Calculated properties

r2SCAN predicts that HfMoO5 (space group Pnma) has a unit-cell volume of 532.0 Å³, a number of formula units Z of 4 and a volume per atom of 19.00 Å³.

PBEsol gives Mg₂HgZnS₄ (space group P4mm) a volume of the conventional unit cell of 144.1 Å³ and a number of formula units Z of 1.

PBEsol gives KLi₂LaI₆ (space group R3) a unit cell volume (hexagonal axes) of 1116 Å³ and a number of formula units Z of 3.

r2SCAN gives LiBa₂PtO₆ (space group Fm-3m) a cell volume (Z = 4) of 534.4 Å³ and a volume per atom of 13.36 Å³.

PET-MAD-S 1.6 (machine-learned potential) gives baddeleyite (ZrO₂) a unit cell volume of 141.8 Å³ and a number of formula units Z of 4.

HSE06 predicts that NbNi₂Al₃ (space group P4/mmm) has a volume of the conventional unit cell of 79.82 Å³, a number of formula units Z of 1 and a volume per atom of 13.30 Å³.

r2SCAN gives AgGaSnS₄ (space group I-4) a unit cell volume (14 atoms) of 339.9 Å³.

LDA predicts that Y₂Ga₂Se (space group R-3m) has a conventional cell volume (hexagonal axes) of 315.3 Å³, a number of formula units Z of 3 and a volume per atom of 21.02 Å³.